Q: What does r2SCAN+rVV10 give for C3H10N2O5 (Pna21)?
A: The mean net atomic charge of C from Bader analysis is 1.33 e, the mean net atomic charge of H from Bader analysis is 0.48 e, the mean net atomic charge of O from Bader analysis is -1.27 e and the mean net atomic charge of N from Bader analysis is -1.21 e.

Task: estimate the r2SCAN+rVV10 result for Co2Al2S5 (C2).
Answer: computed smallest direct gap 0.99 eV

Q: What does r2SCAN+rVV10 shifted to the HSE06 gap give for HoUSe4 (C2/m)?
A: The n(0) is 2.72, the optical dielectric constant is 7.40, the RI at 589 nm is 3.39, the long-wavelength refractive-index anisotropy is 0.370, the double refraction for 589 nm light is 0.752 and the direct-transition absorption onset at α = 1 × 10⁴ cm⁻¹ is 1.84 eV.

Q: What does DFT (r2SCAN) give for Ca3ZnAl3 (C2/m)?
A: The color coordinate L* is 81, the CIELAB a* (+ red, − green) is 3, the CIELAB b* (+ yellow, − blue) is 5 and the CIELAB chroma C* is 5.

Q: What does r2SCAN + SOC give for conduction electrons in LaTiAsO2 (Cmcm) (remark: The undoped crystal's own electrons and holes change the coefficient by 10 μV/K or more up to 10¹⁹ per cm³ at 300 K, up to 10²⁰ at 600 K and up to 10²⁰ at 900 K, and the second set's often at heavier doping and lower temperature too. Those values hang on the overlap, and on giving electrons and holes the same relaxation time. r2SCAN can close a real gap. HSE06 gives these bands a gap of 0.04 eV)?
A: The largest ratio of power factor to scattering time at 300 K is 19 ×10¹⁰ W/(m K² s), the largest ratio of power factor to scattering time at 600 K is 37 ×10¹⁰ W/(m K² s) and the largest ratio of power factor to scattering time at 900 K is 44 ×10¹⁰ W/(m K² s).

Q: What does hybrid DFT (HSE06) give for YBiOSe2 (P4/nmm)?
A: The computed band gap energy Eg of the free-standing monolayer is 1.29 eV.

Q: What does HSE06 + SOC give for LaAsS (Pnma)?
A: The thermoelectric power of the undoped crystal parallel to the c axis at 300 K is 25 μV/K, the thermoelectric power of the undoped crystal parallel to the c axis at 600 K is 27 μV/K and the thermoelectric power of the undoped crystal parallel to the c axis at 900 K is 22 μV/K.

Task: estimate the r2SCAN+rVV10 result for HfO2-La2O3-Y2O3-TiO2 glass (molar ratio 46.7:16.7:16.7:20) (remark: a learned potential made the glass).
Answer: mass per unit volume 6.83 g/cc

Task: estimate the DFT (r2SCAN) result for Sc4Ga2CN (P-3m1).
Answer: bulk elastic modulus 106 GPa

Q: What does r2SCAN with HSE06 band edges give for F_i in scheelite-type SrZnF4 (remark: further charges may be stable)?
A: The (0/-) defect level above the top of the valence band is 2.84 eV and the (0/-) defect level below the bottom of the conduction band is 4.76 eV.

Q: What does r2SCAN+rVV10 with HSE06 band edges give for C_N in Ba3Sr3Sb2N2 (P63/mmc) (in the growth limit that most favours this defect)?
A: The E_form at the VBM (q = 0) is 1.97 eV and the E_form at the VBM (q = -1) is 2.80 eV.

Task: estimate the r2SCAN+U result for Sr3NiScO6 (C2/c).
Answer: average linear coefficient of thermal expansion (CTE) at 100 K 5.8 ppm/°C, average linear coefficient of thermal expansion (CTE) at 200 K 10.0 ppm/°C, average linear coefficient of thermal expansion (CTE) at 300 K 11.7 ppm/°C, average linear coefficient of thermal expansion (CTE) at 400 K 12.5 ppm/°C, average linear coefficient of thermal expansion (CTE) at 500 K 12.9 ppm/°C and average linear coefficient of thermal expansion (CTE) at 700 K 13.3 ppm/°C